Simulation summary

Rb2Ag2PuS4 [C2/m] by r2SCAN+rVV10 shifted to the HSE06 gap → computed absorption edge offset above Eg 0.28 eV, direct-transition absorption onset at α = 10 × 10⁴ cm⁻¹ 1.62 eV, direct-transition absorption coefficient α(589 nm) 12 per μm, ideal solar cell efficiency η (thickness L = 0.5 μm, direct absorption) 24.9 %
Ba2CaAl2As4 [C2/m] by r2SCAN+rVV10 shifted to the HSE06 gap → computed absorption edge offset above Eg 0.51 eV, direct-transition absorption onset at α = 10 × 10⁴ cm⁻¹ 2.22 eV, direct-transition absorption coefficient α(589 nm) 5.4 per μm, ideal solar cell efficiency η (thickness L = 0.5 μm, direct absorption) 19.2 %
Y2AgBiO6 [R3] by r2SCAN shifted to the HSE06 gap → computed absorption edge offset above Eg 0.18 eV, direct-transition absorption onset at α = 10 × 10⁴ cm⁻¹ 3.16 eV, direct-transition absorption coefficient α(589 nm) 0.00 per μm, ideal solar cell efficiency η (thickness L = 0.5 μm, direct absorption) 14.9 %
ordered InGa0.5Al0.5Se3 [C2/c] by r2SCAN+rVV10 shifted to the HSE06 gap → computed absorption edge offset above Eg 0.53 eV, direct-transition absorption onset at α = 10 × 10⁴ cm⁻¹ 2.77 eV, direct-transition absorption coefficient α(589 nm) 3.6 per μm, ideal solar cell efficiency η (thickness L = 0.5 μm, direct absorption) 18.3 %